Calculated properties

compound  space group  functional  result
CsLi₂BiBr₆  R3̄, rhombohedral  GGA-PBEsol  cell volume V (hexagonal axes) 1073 Å³; number of formula units Z 3; volume per atom 35.78 Å³
Lu4Mn3O10  I4/mmm  PBE+U  cell volume V (34 atoms) 405.6 Å³
AgCuZnGeTe₄  I4̄, tetragonal  r²SCAN  cell volume V 461.8 Å³; number of formula units Z 2
ordered SnSe₀.₂₅S₀.₂₅Te₀.₅  Pm, monoclinic  optB88-vdW  cell volume V (8 atoms) 250.9 Å³
HfTiN₂  P4/mmm, tetragonal  LAK  cell volume V 43.57 Å³; number of formula units Z 1
thallium(I) hexafluorophosphate (TlPF₆)  C2/c, monoclinic  r2SCAN+rVV10  cell volume V 453.4 Å³; number of atoms in the cell 32
rutile ferrous fluoride  -  r2SCAN+U  cell volume V 73.56 Å³; number of formula units Z 2
HgAs₂  P2₁/c, monoclinic  r2SCAN+rVV10  cell volume V 634.3 Å³; number of atoms in the cell 24
Li₃Cu₂ZnIn₂  I4̄m2, tetragonal  r²SCAN  cell volume V 249.6 Å³; number of atoms in the cell 16
SrNbO3  P-1  r²SCAN  cell volume V 143.1 Å³; number of formula units Z 2
Cs₂SrF₄  I4/mmm, tetragonal  HISS+SOC  cell volume V 336.8 Å³; number of atoms in the cell 14
K(NO2)(SO4)  P3  r²SCAN  cell volume V (9 atoms) 120.5 Å³; volume per atom 13.39 Å³
LiCa₄GaAs₄  Cm, monoclinic  GGA-PBE  cell volume V 490.9 Å³; number of atoms in the cell 20
zirconium oxysulfide (ZrOS)  F4̄3m, cubic  MACE-MPA-0 (machine-learned potential)  cell volume V (Z = 4) 192.7 Å³
Lu₃YO₆  R3, rhombohedral  HSE06  cell volume V (hexagonal axes, 30 atoms) 417.0 Å³
Tl2HfBr2I4  C2/m  r²SCAN  cell volume V (18 atoms) 691.4 Å³
Ti₂Zn₂Al  Cmmm, orthorhombic  r²SCAN  cell volume V 154.3 Å³; number of formula units Z 2; volume per atom 15.43 Å³
Cd₆SSe₅  C2/m, monoclinic  r²SCAN  cell volume V (24 atoms) 540.5 Å³; volume per atom 22.52 Å³
CsSiNH₄F₁₄  P1, triclinic  r²SCAN  cell volume V 288.5 Å³; number of formula units Z 1
Sc₄In₃Te  Cmmm, orthorhombic  PET-OMAD-S (machine-learned potential)  cell volume V 388.1 Å³; number of formula units Z 2
B₂S₂O₉  C2, monoclinic  r2SCAN+D4  cell volume V (Z = 2) 275.6 Å³
Pb₄CuO₅  C2/m, monoclinic  r²SCAN  cell volume V 820.4 Å³; number of formula units Z 4
Cu2MnAl Heusler alloy  Fm-3m  HSEsol  cell volume V (16 atoms) 210.1 Å³
RbKSrCaSb₂  Pmm2, orthorhombic  r²SCAN  cell volume V 255.9 Å³; number of formula units Z 1
Ni₈O₇  R3̄m, rhombohedral  r²SCAN  cell volume V (hexagonal axes) 418.0 Å³; number of atoms in the cell 45
Ba5In4Bi5  P4nc  r²SCAN  cell volume V (Z = 2) 1042 Å³
La2CoPd3Ge4  P4mm  r²SCAN  cell volume V (10 atoms) 186.9 Å³
Pb15TiO17  Pmm2  r2SCAN+rVV10  cell volume V 615.4 Å³; number of atoms in the cell 33; volume per atom 18.65 Å³
ordered In₀.₅Ga₀.₃₇₅Al₀.₁₂₅N  Pm, monoclinic  AM05  cell volume V (16 atoms) 215.6 Å³; volume per atom 13.48 Å³
WMo₅  P2/m, monoclinic  PET-OMat-S (machine-learned potential)  cell volume V (6 atoms) 95.12 Å³; volume per atom 15.85 Å³
Ti2CSi  Pmn21  GGA-PBEsol  cell volume V 95.79 Å³; number of formula units Z 2
BiCu₈In₄Al₄Te₁₅  P1, triclinic  HSEsol  cell volume V 903.0 Å³; number of atoms in the cell 32; volume per atom 28.22 Å³